Calculated properties

Ni7Ge4 [Imm2] / r²SCAN / mean E<sub>vac</sub> for a set of vacancies: 0.10 eV
AlB2-type ThAl<sub>2</sub> / r²SCAN / mean E<sub>vac</sub> for a set of vacancies: 2.35 eV
cubic UV<sub>2</sub>Al<sub>20</sub> [Fd-3m] / r²SCAN / mean E<sub>vac</sub> for a set of vacancies: 0.77 eV
hexagonal SrZnSi [P6<sub>3</sub>/mmc] / r²SCAN / mean E<sub>vac</sub> for a set of vacancies: 1.96 eV